r2SCAN+U and HSE06 gives MnO12V5 [C2] (remark: signs depend on the cell's orientation) a piezoelectric stress coefficient (e34) of -0.12 C/m² and a piezoelectric stress coefficient (e36) of -0.13 C/m².
r2SCAN+rVV10 and r2SCAN gives BaCu2S3SeSn [P1] (remark: signs depend on the cell's orientation) a piezoelectric stress coefficient (e31) of 0.01 C/m², a piezoelectric stress coefficient (e32) of -0.02 C/m², a piezoelectric stress coefficient (e33) of 0.32 C/m², a piezoelectric stress coefficient (e34) of 0.02 C/m², a piezoelectric stress coefficient (e35) of -0.09 C/m² and a piezoelectric stress coefficient (e36) of 0.10 C/m².
r2SCAN+rVV10 and r2SCAN predicts that CaGeSe2 [Pm] (remark: signs depend on the cell's orientation) has a piezoelectric stress coefficient (e31) of 0.22 C/m², a piezoelectric stress coefficient (e32) of 0.39 C/m², a piezoelectric stress coefficient (e33) of 0.27 C/m² and a piezoelectric stress coefficient (e35) of 0.03 C/m².
r²SCAN predicts that GaMg2N4P [Pmn2_1] (remark: signs depend on the cell's orientation) has a piezoelectric stress coefficient (e15) of 0.46 C/m², a piezoelectric stress coefficient (e24) of 0.33 C/m², a piezoelectric stress coefficient (e31) of 0.46 C/m², a piezoelectric stress coefficient (e32) of 0.73 C/m² and a piezoelectric stress coefficient (e33) of -1.23 C/m².
r²SCAN predicts that PtSnTe [P213] (remark: signs depend on the cell's orientation) has a piezoelectric stress coefficient (e14) of 0.09 C/m².
r²SCAN predicts that ordered Hf0.5Zr0.5O2 [I4_1md] (remark: signs depend on the cell's orientation) has a piezoelectric stress coefficient (e15) of 0.01 C/m², a piezoelectric stress coefficient (e31) of 0.01 C/m² and a piezoelectric stress coefficient (e33) of 0.01 C/m².
r2SCAN+rVV10 and r2SCAN gives Se2Te [C2] (remark: signs depend on the cell's orientation) a piezoelectric stress coefficient (e14) of 0.02 C/m², a piezoelectric stress coefficient (e16) of 0.52 C/m², a piezoelectric stress coefficient (e21) of 0.42 C/m², a piezoelectric stress coefficient (e22) of -1.63 C/m², a piezoelectric stress coefficient (e23) of -0.37 C/m² and a piezoelectric stress coefficient (e25) of 0.34 C/m².
r²SCAN gives Bi3O9SbTi [P2_1] (remark: signs depend on the cell's orientation) a piezoelectric stress coefficient (e34) of -0.42 C/m² and a piezoelectric stress coefficient (e36) of 0.18 C/m².
r²SCAN gives ordered In0.5Al0.5P [P-4m2] (remark: signs depend on the cell's orientation) a piezoelectric stress coefficient (e15) of -0.01 C/m² and a piezoelectric stress coefficient (e31) of -0.03 C/m².
r²SCAN gives La2Hf2O7 [Cmc21] (remark: signs depend on the cell's orientation) a piezoelectric stress coefficient (e15) of 0.12 C/m², a piezoelectric stress coefficient (e24) of 0.41 C/m², a piezoelectric stress coefficient (e31) of -0.09 C/m², a piezoelectric stress coefficient (e32) of 3.43 C/m² and a piezoelectric stress coefficient (e33) of 1.39 C/m².
r2SCAN+rVV10 and r2SCAN predicts that ordered AgIn0.5Al0.5Se2 [I-4] (remark: signs depend on the cell's orientation) has a piezoelectric stress coefficient (e14) of 0.33 C/m², a piezoelectric stress coefficient (e15) of -0.01 C/m², a piezoelectric stress coefficient (e31) of -0.03 C/m² and a piezoelectric stress coefficient (e36) of 0.15 C/m².
r2SCAN+rVV10 and r2SCAN gives AlSe3Y [Pm] (remark: signs depend on the cell's orientation) a piezoelectric stress coefficient (e31) of -0.07 C/m², a piezoelectric stress coefficient (e32) of 0.22 C/m², a piezoelectric stress coefficient (e33) of 0.16 C/m² and a piezoelectric stress coefficient (e35) of 0.05 C/m².
r²SCAN gives CCaFO3Rb [P-62m] (remark: signs depend on the cell's orientation) a piezoelectric stress coefficient (e11) of -0.07 C/m².
r2SCAN+rVV10 and r2SCAN gives NNaSn [P6_3mc] (remark: signs depend on the cell's orientation) a piezoelectric stress coefficient (e15) of 0.44 C/m², a piezoelectric stress coefficient (e31) of 0.08 C/m² and a piezoelectric stress coefficient (e33) of 0.31 C/m².
r²SCAN gives N2O11Zr7 [P1] (remark: signs depend on the cell's orientation) a piezoelectric stress coefficient (e11) of -0.99 C/m², a piezoelectric stress coefficient (e12) of -0.67 C/m², a piezoelectric stress coefficient (e13) of -0.53 C/m², a piezoelectric stress coefficient (e14) of -0.14 C/m², a piezoelectric stress coefficient (e15) of -0.35 C/m² and a piezoelectric stress coefficient (e16) of -0.33 C/m².
r2SCAN and HSE06 predicts that AlCr4NiS8 [F-43m] (remark: signs depend on the cell's orientation) has a piezoelectric stress coefficient (e14) of 0.06 C/m².
r²SCAN gives CrO6Y2 [I-42m] (remark: signs depend on the cell's orientation) a piezoelectric stress coefficient (e14) of -0.92 C/m² and a piezoelectric stress coefficient (e36) of -0.25 C/m².
r2SCAN+rVV10 and r2SCAN gives In2SSe3Zn [P1] (remark: signs depend on the cell's orientation) a piezoelectric stress coefficient (e21) of 0.01 C/m², a piezoelectric stress coefficient (e22) of 0.02 C/m², a piezoelectric stress coefficient (e23) of 0.01 C/m², a piezoelectric stress coefficient (e24) of -0.08 C/m², a piezoelectric stress coefficient (e25) of 0.20 C/m² and a piezoelectric stress coefficient (e26) of 0.00 C/m².
r2SCAN+U and HSE06 gives NbO6V2 [P1] (remark: signs depend on the cell's orientation) a piezoelectric stress coefficient (e31) of -1.00 C/m², a piezoelectric stress coefficient (e32) of -0.34 C/m², a piezoelectric stress coefficient (e33) of -0.72 C/m², a piezoelectric stress coefficient (e34) of -0.33 C/m², a piezoelectric stress coefficient (e35) of -0.28 C/m² and a piezoelectric stress coefficient (e36) of 0.06 C/m².
r2SCAN+rVV10 and r2SCAN gives Ag2BaS2Se2Si [C2] (remark: signs depend on the cell's orientation) a piezoelectric stress coefficient (e34) of 0.08 C/m² and a piezoelectric stress coefficient (e36) of 0.17 C/m².
r²SCAN gives Ba2FO3Sc [I4mm] (remark: signs depend on the cell's orientation) a piezoelectric stress coefficient (e15) of -0.11 C/m², a piezoelectric stress coefficient (e31) of 0.02 C/m² and a piezoelectric stress coefficient (e33) of -1.27 C/m².
r²SCAN predicts that RbVO2(SO4)·3H2O [P2_1] (remark: signs depend on the cell's orientation) has a piezoelectric stress coefficient (e14) of 0.04 C/m², a piezoelectric stress coefficient (e16) of -0.16 C/m², a piezoelectric stress coefficient (e21) of -0.03 C/m², a piezoelectric stress coefficient (e22) of -0.18 C/m², a piezoelectric stress coefficient (e23) of -0.21 C/m² and a piezoelectric stress coefficient (e25) of 0.06 C/m².
r2SCAN+rVV10 and r2SCAN predicts that In2Se3 [Imm2] (remark: signs depend on the cell's orientation) has a piezoelectric stress coefficient (e15) of -0.05 C/m², a piezoelectric stress coefficient (e24) of 0.31 C/m², a piezoelectric stress coefficient (e31) of -0.08 C/m², a piezoelectric stress coefficient (e32) of 0.21 C/m² and a piezoelectric stress coefficient (e33) of 0.03 C/m².
r²SCAN predicts that N6WZr3 [Cmc2_1] (remark: signs depend on the cell's orientation) has a piezoelectric stress coefficient (e15) of 0.12 C/m², a piezoelectric stress coefficient (e24) of 0.23 C/m², a piezoelectric stress coefficient (e31) of 0.11 C/m², a piezoelectric stress coefficient (e32) of -0.43 C/m² and a piezoelectric stress coefficient (e33) of 0.70 C/m².